* BaGaSbO5 (C2/c), positive charge carriers (holes): HSE06 + spin-orbit coupling Seebeck coefficient S at T = 900 K and doping concentration 1e+18 cm⁻³ 812 μV K⁻¹, Seebeck coefficient S at T = 900 K and doping concentration 1e+19 cm⁻³ 614 μV K⁻¹, Seebeck coefficient S at T = 900 K and doping concentration 1e+20 cm⁻³ 416 μV K⁻¹, Seebeck coefficient S at T = 900 K and doping concentration 1e+21 cm⁻³ 218 μV K⁻¹
* ordered Ga0.5Al0.5Te (P-6m2): rev-vdW-DF2 orientationally averaged effective hole mass (harmonic average) 0.214 mₑ, shear modulus (VRH average) 15.39 GPa, Young's modulus E in the Hill approximation 38.05 GPa, C11 69.06 GPa, C12 19.10 GPa
* Heusler ZrAu2In (Fm-3m): HISS wavenumber of the lowest-lying optical phonon at the Brillouin zone centre (negative if imaginary) 84.78 1/cm
* (10-10)-oriented Zr5Pb3O surface (P63/mcm), terminated by Pb over Zr: r2SCAN meta-GGA workfunction 4.1 eV
* RaSn2Se5 (Pbam): r2SCAN+rVV10 net spin moment 0.0 μ_B/atom
* Pt5Cu2Si (Pbam): r2SCAN meta-GGA real part of the dielectric function at 633 nm -8.0, imaginary dielectric function ε2(633 nm) 21
* P4/nmm Ta2Se(001) on Fm-3m Al(111): r2SCAN+rVV10 work of separation (WoS) 0.591 J m-2, closest atomic contact across the interface 2.88 Å, Φ(Ta2Se) − Φ(Al) -0.359 eV
* Mg7NiO8 (P4/mmm), (201) surface, ending in Mg2O2 over Mg2O2 and MgNiO2, from the bulk band edges: HSE06 hybrid DFT surface electron affinity 0.5 eV
* Sr2PdAg (P4/mmm): DFT (PBEsol) C13 27.00 GPa, C33 60.03 GPa, C44 18.84 GPa, orientationally averaged unscreened plasma frequency 4.771 eV, bare in-plane plasma frequency ωp,ab 4.814 eV, ωp ∥ c 4.681 eV
* ZnFe(CO3)2 (P-1), at 300 K: r2SCAN+U lattice contribution to the thermal conductivity 5.5 W/m-K, lattice thermal conductivity without isotope scattering 5.5 W/m-K, lattice thermal conductivity of a polycrystal with 100 nm grains 4.3 W/m-K, lattice thermal diffusivity αL 2.0 mm²/s, heat capacity at constant volume (Cv) 2.71 MJ/(m³ K), anharmonic phonon line width in % of frequency (heat-capacity-weighted average) 2.0
* BeCdGeS3O (P1): r2SCAN+D3(BJ) (remark: doubtful) orientationally averaged effective hole mass (harmonic average) 1.577 mₑ
* ScNbPt2Sn2 (Pmn21), electrons as charge carriers: HSE06 + spin-orbit coupling Seebeck coefficient S at T = 600 K and doping concentration 1e+18 cm⁻³ -644 μV K⁻¹, Seebeck coefficient S at T = 600 K and doping concentration 1e+19 cm⁻³ -447 μV K⁻¹, Seebeck coefficient S at T = 600 K and doping concentration 1e+20 cm⁻³ -257 μV K⁻¹, Seebeck coefficient S at T = 600 K and doping concentration 1e+21 cm⁻³ -113 μV K⁻¹
* CuBiZrS4 (Imma), at 2 GPa: SevenNet-0 (machine-learned potential) wavenumber of the lowest-lying optical phonon at the Brillouin zone centre (negative if imaginary) 30.65 1/cm
* BaBe2Ge2O7 (Pmn21): r2SCAN meta-GGA absolute value of the nuclear quadrupole coupling constant of beryllium 0.266 MHz, position of the highest-frequency peak in the beryllium NQR spectrum 0.140 MHz, principal EFG component Vzz at the Ge site 6.27 ×10²¹ V/m², asymmetry parameter of the electric field gradient at Ge 0.61, absolute value of the nuclear quadrupole coupling constant of germanium 29.7 MHz, position of the highest-frequency peak in the germanium NQR spectrum 4.80 MHz
* RbCsMgBrCl3 (I4mm), +1% equibiaxial strain in (001): r2SCAN meta-GGA V/N 32 A^3/atom
* TiMnRhGe (F-43m), -0.8% equibiaxial strain in (001): DFT-LDA E(ε) − E(0) 2.198 meV/atom, mean biaxial stress (tension positive) -3.511 GPa
* AcAg2Zn3 (P6/mmm): r2SCAN meta-GGA calculated energy gap including spin-orbit interaction 0.00 eV
* molybdenum(VI) sulfide (MoS3) (Pnma): r2SCAN+rVV10 V/N 24 A^3/atom
* bismuth tungsten oxide (Bi2WO6) (Cmc21): r2SCAN shifted to the HSE06 gap refractive index in the long-wavelength limit 2.34, ε∞ 5.50, n(589 nm) 2.43, birefringence in the long-wavelength limit 0.025, birefringence value (Δn) at λ = 589 nm 0.033, Abbe value 23
* boron monophosphide (BP) (R-3m), 300 K: r2SCAN meta-GGA percentage ratio of third-order to harmonic forces under classical thermal sampling 10, four-phonon scattering as a percentage of all scattering of heat-carrying phonons 2, tunnelling contribution as a percentage of thermal conductivity 0.00
* PtInAl (Pnma): r2SCAN meta-GGA number of 3p electrons per aluminum atom in filled states 2.1, DOS-weighted average of E − EF over occupied Al 3p states -4.53 eV
* MoPd3 (R-3m): r2SCAN+rVV10 calculated band gap 0.0 eV
* Hf2WNi (P4/mmm), in the unit cell of Ti2WNi: HSE06 hybrid DFT wavenumber of the lowest-lying optical phonon at the Brillouin zone centre (negative if imaginary) 105.8 1/cm
* Ba4Bi2S (I4/mmm), pressure: 4.5 GPa: r2SCAN+D4 orientationally averaged effective hole mass (harmonic average) 0.532 mₑ